Computed values

Task: estimate the DFT (r2SCAN) result for NaLuPdO$_3$ in C2/m, no. 12.
Answer: m*$_{DOS}$ (electrons) 2.9 m_e, CB effective density of states at 300 K 1.2e+20 cm^-3, energy separation between the two lowest conduction bands 0.17 eV, hole effective mass m$_h$* 1.2 m_e, m$_{dh}$* 6.1 m_e and effective density of states in the valence band at 300 K 3.8e+20 cm^-3

Task: estimate the r2SCAN+rVV10 with HSE06 band edges result for CuCl(100) on triclinic HfZrO$_4$(001) [baddeleyite (001)].
Answer: valence band lineup (film measured from the substrate) 2.90 eV and conduction band lineup (film measured from the substrate) -0.10 eV

Task: estimate the DFT (r2SCAN) result for Mg$_3$Hf$_2$NbN$_6$ in C2/m, no. 12.
Answer: principal component of the electric field gradient at the hafnium site 2.19 ×10²¹ V/m², EFG asymmetry parameter η at the Hf site 0.61, magnitude of the Hf quadrupole coupling constant 179 MHz, highest Hf NQR frequency 36.8 MHz, principal component of the electric field gradient at the niobium site 2.91 ×10²¹ V/m² and EFG asymmetry parameter η at the Nb site 0.27

Task: estimate the r2SCAN+rVV10 result for Ba$_2$Ag$_2$SeS$_2$ in C2/m, no. 12.
Answer: B$_0$ 47 GPa

Q: What does hybrid DFT (HSE06) give for a substitutional Hf impurity at the La site (HfLa) in non-crystalline La$_2$Si$_2$O$_7$ (mean over sites) (remark: this method missed its lab check; a learned potential made the glass; only 2 of 6 sites gave a value)?
A: The E$_{vert}$(0→-1) referenced to the valence band maximum is 5.41 eV and the E$_{CBM}$ − ε$_{vert}$(0→-1) is 0.44 eV.

Task: estimate the DFT (PBEsol) result for Pb$_4$SnS$_2$Se$_3$ in R$\bar{3}$m, no. 166 (+1% biaxial strain in the (0001) plane).
Answer: strain-induced change in total energy 1.247 meV atom⁻¹ and average of the two in-plane principal stresses (tension taken as positive) 0.760 GPa

Q: What does r2SCAN+D3(BJ) give for WMoS$_3$Se in P3m1, no. 156 (at 4 GPa)?
A: The a-axis length is 3.168 Å, the c lattice constant is 11.99 Å, the ρ$_{calc}$ is 7.245 g/cm3, the ⟨d$_{NN}$⟩ is 2.412 Å, the shortest center-to-vertex distance in the W coordination polyhedron is 2.392 Å and the longest W–neighbour distance in the first coordination sphere is 2.507 Å.

Task: estimate the DFT (r2SCAN) result for CaSnAs2O8 in C2/m (on the lattice of CaSnP2O8).
Answer: lowest optical phonon frequency at Γ (imaginary shown as negative) -83.18 cm⁻¹

Q: What does r2SCAN+rVV10 give for Rb$_4$ScNp$_3$Te$_8$ in R$\bar{3}$m, no. 166?
A: The principal component of the electric field gradient at the scandium site is -0.149 ×10²¹ V/m², the EFG asymmetry parameter η at the Sc site is 0.00, the magnitude of the Sc quadrupole coupling constant is 0.792 MHz and the highest Sc NQR frequency is 0.170 MHz.

Task: estimate the r2SCAN+rVV10 with HSE06 band edges result for Ag$_2$SiS$_3$(001) with an In(001) overlayer (remark: this method failed a lab check: a barrier's change between two metals on one substrate).
Answer: E$_c$ − E$_F$ at the interface 1.10 eV and E$_F$ − E$_v$ at the interface 1.41 eV

Task: estimate the DFT (r2SCAN) result for Ba3In3Sn8 in Immm.
Answer: spectral reflectance R(λ) at 450 nm 60 %, spectral reflectance R(λ) at 550 nm 62 %, spectral reflectance R(λ) at 633 nm 65 % and spectral reflectance R(λ) at 650 nm 66 %

Task: estimate the perturbation theory (r2SCAN) result for ordered Mg$_{0.5}$Cd$_{0.5}$Sb$_2$ in F222, no. 22 (temperature: 900, bands: hse06, carriers: electrons, doping: 19).
Answer: high-frequency dielectric constant ε$_∞$ used in the AMSET calculation 15.6

Task: estimate the DFT (r2SCAN) result for the (110) surface of MgSc2O4 in Fd-3m (ending in half a plane of O over half a plane of Sc, half a plane of O and MgScO2).
Answer: outward relaxation of surface O atoms relative to the slab center -0.12 Å

Task: estimate the r2SCAN+U result for TaMoO$_4$ in Cmmm, no. 65.
Answer: energy separation to the next valence band of the same spin 0.17 eV

Task: estimate the PBEsol+SOC result for Cs$_4$ZnSb$_2$ in R$\bar{3}$m, no. 166.
Answer: lowest optical phonon frequency at Γ (imaginary shown as negative) 20.93 cm⁻¹

Task: estimate the r2SCAN + SOC result for p-type transport in Zn$_2$SiO$_4$-I (remark: The holes are so heavy that they may hop rather than move in bands, which the calculation assumes).
Answer: absolute Seebeck coefficient S(T = 300 K) at doping level N = 1e+18 cm⁻³ 662 μV K⁻¹, absolute Seebeck coefficient S(T = 300 K) at doping level N = 1e+19 cm⁻³ 464 μV K⁻¹, absolute Seebeck coefficient S(T = 300 K) at doping level N = 1e+20 cm⁻³ 274 μV K⁻¹ and absolute Seebeck coefficient S(T = 300 K) at doping level N = 1e+21 cm⁻³ 126 μV K⁻¹